NiMo17N36 [R3m] / r2SCAN / E_f -0.31 eV per atom
LiReO2F4 [P-421m] / r²SCAN+rVV10 / E_f -2.45 eV per atom
Ti2ZnAl3 [P63/mmc] / HSE06 / E_f -0.36 eV per atom
HgMg2SSe2 [P3m1] / r2SCAN / E_f -1.10 eV per atom
ZnHgMgS3 [Pmm2] / HSE06 (remark: doubtful: it includes the strain energy of another functional's geometry) / E_f -0.89 eV per atom
CaBiBS4 [C2/m] / r²SCAN+rVV10 / E_f -1.00 eV per atom
PtAuBi2 [P-3m1] / r²SCAN+rVV10 / E_f -0.16 eV per atom
Rb3Cu2MgBr9 [P-3m1] / r²SCAN+rVV10 / E_f -1.29 eV per atom